First-principles data

Calculations on BaMgSnTe3 [P21/m] with r²SCAN+rVV10 yield a mean Bader atomic volume of barium of 29.6 Å^3, a mean Bader atomic volume of magnesium of 7.4 Å^3, a mean Bader atomic volume of tin of 26.8 Å^3 and a mean Bader atomic volume of tellurium of 50.2 Å^3.
Calculations on Ni3Pt [Pmmm] with GGA-PBEsol yield a ρ(300 K) of 3.6 μΩ-cm.